DFT results

Task: estimate the GGA-PBEsol result for monoclinic InGa5P4As2 (Cm).
Answer: cell volume 523.1 Å³ and number of atoms in the cell 24

Q: What does r²SCAN give for triclinic Cu6Zn2Ge (P-1)?
A: The cell volume is 110.9 Å³, the number of formula units Z is 1 and the volume per atom is 12.32 Å³.

Task: estimate the r2SCAN+D3(BJ)-ATM result for rhombohedral CdHgZn2Se4 (R3m).
Answer: cell volume (hexagonal axes) 612.8 Å³ and number of formula units Z 3

Task: estimate the LDA result for TlInS3 (R3m).
Answer: cell volume (hexagonal axes, 15 atoms) 322.6 Å³